Computed values

[r²SCAN] Ca3Hf5N8 (space group R-3m, no. 166): unit cell volume (hexagonal axes) = 598.1 Å³, number of atoms in the cell = 48
[r²SCAN] Sr4ScAl3O10 (space group Pnc2): unit cell volume = 470.9 Å³, number of formula units Z = 2
[HSE06+D3] InSeCl (indium selenochloride) (space group Cm, no. 8): unit cell volume (18 atoms) = 451.6 Å³
[GGA-PBEsol] Pb4Sn3Te7 (space group R3m, no. 160): unit cell volume (hexagonal axes, Z = 3) = 1363 Å³
[PET-OMat-S (machine-learned potential)] Fe3Sn2 (space group R-3m, no. 166): unit cell volume (hexagonal axes) = 487.6 Å³, number of atoms in the cell = 30
[r²SCAN] B20 manganese silicide (remark: doubtful): unit cell volume = 94.60 Å³, number of formula units Z = 4
[r²SCAN] SrSO3 (strontium sulphite) (space group P2_1/m, no. 11): unit cell volume = 141.4 Å³, number of formula units Z = 2
[r²SCAN] Ba2Zn2Sn3 (space group Cmcm, no. 63): unit cell volume (28 atoms) = 822.9 Å³, volume per atom = 29.39 Å³
[GGA-PBE] In3AlP4 (space group Amm2, no. 38): unit cell volume = 398.6 Å³, number of atoms in the cell = 16, volume per atom = 24.92 Å³
[r²SCAN] NbCoGe (space group F-43m, no. 216): unit cell volume = 182.3 Å³, number of atoms in the cell = 12
[N12] Ta5VN6 (space group P-6, no. 174): unit cell volume = 129.0 Å³, number of formula units Z = 1, volume per atom = 10.75 Å³
[r²SCAN] Nb6AlTe (space group P4/nmm, no. 129): unit cell volume (16 atoms) = 308.3 Å³